Calculations on AlSb in R-3m with rev-vdW-DF2 yield a volume of the conventional unit cell (hexagonal axes) of 283.9 Å³ and a number of atoms in the cell of 12. With r2SCAN, we obtain for rock-salt VN a unit cell volume of 69.68 Å³, a number of atoms in the cell of 8 and a volume per atom of 8.710 Å³. Calculations on K5AgO2Po in P4/mmm with LDA yield a cell volume V of 253.5 Å³, a number of atoms in the cell of 9 and a volume per atom of 28.16 Å³. Calculations on Cr2Ta2C3 in C2/m with r2SCAN yield a volume of the unit cell (Z = 2) of 152.4 Å³. With MACE-MPA-0 (machine-learned potential), we obtain for Sn4STe3 in C2/m a unit cell volume of 491.4 Å³ and a number of atoms in the cell of 16. With r2SCAN, we obtain for LaPd6Cu6 in Immm a unit cell volume (Z = 2) of 379.3 Å³. Calculations on Ba2Mn4GeP3 in P4mm with r2SCAN yield a unit cell volume (10 atoms) of 216.0 Å³ and a volume per atom of 21.60 Å³. With r²SCAN+rVV10, we obtain for Cs5Ca2As2 in I4/mmm a conventional cell volume of 1004 Å³, a number of atoms in the cell of 18 and a volume per atom of 55.76 Å³. Calculations on VO2(R) with HSE06 yield a volume of the unit cell (Z = 2) of 58.33 Å³. With r2SCAN, we obtain for CaRu2Ge2 in Fddd a cell volume of 778.8 Å³ and a number of formula units Z of 8. With r²SCAN+rVV10, we obtain for Hg2As3F in C2/c a unit-cell volume of 556.8 Å³ and a number of formula units Z of 4. With MS2, we obtain for Ni2TaAl in Fm-3m a volume of the conventional unit cell of 207.2 Å³ and a number of formula units Z of 4. Calculations on MgSi3P2 in I-4m2 with r2SCAN yield a conventional cell volume (12 atoms) of 248.5 Å³. With r2SCAN, we obtain for anti-Ruddlesden–Popper Ca4As2O a volume of the unit cell of 318.5 Å³, a number of atoms in the cell of 14 and a volume per atom of 22.75 Å³. Calculations on monoclinic Li2ZrO3 with PBE yield a volume of the conventional unit cell of 248.9 Å³, a number of atoms in the cell of 24 and a volume per atom of 10.37 Å³. Calculations on K2AgF3 in Immm with PBEsol yield a cell volume V (12 atoms) of 205.1 Å³. Calculations on IrSnAs in Pmn21 with r²SCAN+rVV10 yield a unit cell volume (6 atoms) of 114.9 Å³. With PBE, we obtain for A15 Cr3Si a cell volume V of 92.09 Å³ and a number of formula units Z of 2. With LDA, we obtain for Rb2TaBr6 in Fm-3m a volume of the unit cell (Z = 4) of 1051 Å³. Calculations on CsGaSe2 in C2/c with MACE-MPA-0 (machine-learned potential) yield a unit cell volume of 587.4 Å³ and a number of atoms in the cell of 16. Calculations on zircon-type NdVO4 with r²SCAN+rVV10 yield a volume of the unit cell (Z = 4) of 345.6 Å³. Calculations on Si2SSe3 in C2/m with r²SCAN+D3(BJ) yield a unit-cell volume of 650.2 Å³ and a number of atoms in the cell of 24. Calculations on Mn4RhAl in Amm2 with r2SCAN yield a unit cell volume (12 atoms) of 169.1 Å³. Calculations on BaSrIn2N2 in Imma with SG4 yield a unit cell volume of 520.0 Å³ and a number of atoms in the cell of 24. With PBEsol, we obtain for YSe2 in Immm a volume of the conventional unit cell of 294.1 Å³, a number of formula units Z of 4 and a volume per atom of 24.51 Å³. Calculations on Hf4O2N3 in Cm with PBEsol yield a volume of the conventional unit cell of 215.6 Å³ and a number of formula units Z of 2. Calculations on SnPbO2 in Cm with rev-vdW-DF2 yield a cell volume V (Z = 4) of 297.8 Å³. With r2SCAN, we obtain for Ti8Pt8GaGe4Si3 in I-4m2 a unit-cell volume (Z = 2) of 830.4 Å³ and a volume per atom of 17.30 Å³. Calculations on BaMgCu2 in R-3m with r2SCAN yield a unit cell volume (hexagonal axes, Z = 3) of 298.0 Å³. With r²SCAN+U, we obtain for Ba2NiRuO6 in P63/mmc a volume of the conventional unit cell of 532.4 Å³ and a number of formula units Z of 4. Calculations on GdHf3H8 in Pm-3m with r2SCAN yield a unit-cell volume (12 atoms) of 112.7 Å³. Calculations on HfZrS4 in P-4m2 with PET-OMAD-S (machine-learned potential) yield a cell volume V of 119.6 Å³ and a number of formula units Z of 1.